Calculated properties

Rb2KAsF6 (space group Fm-3m) | DFT-r2SCAN | magnetic moment 0.00 μB/formula unit